Simulation summary

formula	symmetry	method	formation energy per atom [eV per atom]
CdGeN<sub>2</sub>	I-42d, #122	r²SCAN	-0.10
AuMnK<sub>2</sub>Br<sub>6</sub>	I4/m, #87	r2SCAN+U+rVV10	-1.19
SrAgAs	P63/mmc	r2SCAN+rVV10	-0.92
RhZn	Pm-3m	r²SCAN	-0.44